Simulation summary

Bi2PdO4 (110) surface in P4/ncc, a half-occupied layer of Bi termination above 2 O
functional: r2SCAN
E_surf: 0.65 J m-2